Computed values

When monoclinic Ba2SrTc2N6 (C2/m) is calculated with r2SCAN meta-GGA, the electron effective mass m* is 1.60 mₑ.
We ran r2SCAN+rVV10 on amorphous Te0.58Ge0.24As0.1Se0.08 (remark: a learned potential made the glass; this method failed its lab check; its conductivities tend to be low) and found that its vibrational thermal conductivity at 600 K in the Allen–Feldman model is 0.125 W/mK.
We ran r2SCAN meta-GGA on tetragonal Mg2ZnIn (P4/mmm) and found that its reflectance trough wavelength is 630 nm and its reflectance R(λ_dip) is 73 %.
We ran LAK on the (001) facet of MoSi2-type OsAl2 (film thickness 8.3 Å) and found that its E_vac − EF is 2.98 eV.
When hexagonal LaMn2Rh3 (P6/mmm) is calculated with r2SCAN meta-GGA, the electronic DOS at the Fermi energy is 0.61 per eV per atom.
We ran r2SCAN meta-GGA on monoclinic K2HoScS4 (P2/m) (remark: 4f levels left out) and found that its calculated minimum direct band gap is 2.32 eV.
We ran DFT (PBEsol) on BaPd2Te4 (P21/m) and found that its formation enthalpy is -0.68 eV per atom.
We ran r2SCAN+U+rVV10 on NH4WCl6 (C2/c) (remark: has imaginary modes; without LO-TO splitting) and found that its highest-frequency Γ mode without LO–TO splitting is 3449 1/cm.
When tetragonal Fe14CoNi (I4/mmm) (biaxial ε∥ = +2%, (001) plane) is calculated with DFT (PBEsol), the density of states N(E) averaged over approximately EF ± 0.4 eV is 0.928 states/eV per atom, the near-EF spin polarization is 3.38 %, the maximum spin magnetic moment on a single atom is 2.459 μB and the average in-plane normal stress (+ tensile, − compressive) is 5.139 GPa.
We ran HSE06 + spin-orbit coupling on mobile holes (h⁺) in orthorhombic TeF4 (P2_12_12_1) and found that its thermopower S with 1e+18 carriers/cm³ at 300 K is 639 μV/K, its thermopower S with 1e+19 carriers/cm³ at 300 K is 441 μV/K, its thermopower S with 1e+20 carriers/cm³ at 300 K is 250 μV/K and its thermopower S with 1e+21 carriers/cm³ at 300 K is 96 μV/K.
We ran HSE06 hybrid DFT on monoclinic InSbI4 (C2/m) and found that its calculated minimum direct band gap is 1.51 eV, its calculated fundamental gap including spin–orbit effects is 1.02 eV and its calculated minimum vertical band gap in the presence of SOC is 1.33 eV.
We ran r2SCAN+U on monoclinic Rb3UI2Cl6 (C2/m) and found that its average volume of rubidium atoms by Bader partitioning is 31.2 Å³, its average volume of uranium atoms by Bader partitioning is 17.5 Å³, its average volume of iodine atoms by Bader partitioning is 63.8 Å³ and its average volume of chlorine atoms by Bader partitioning is 34.5 Å³.